Computed values

[DFT (PBEsol)] PbLa2Se (P4/mmm): logarithmic mean energy of the phonons that couple, with spin-orbit coupling = 10.2 meV, product of λ and the phonons' mean square energy, with spin-orbit coupling = 19 meV²